{"compound": "AgZnGaTe3", "space_group": "Cm, #8", "system": "Ho substituting for Ag", "method": "r²SCAN+rVV10 with HSE06 band edges", "remark": "further charges may be stable; 4f levels left out", "transition level above valence band (+2/0) [eV]": 0.72, "transition level below conduction band (+2/0) [eV]": 0.26}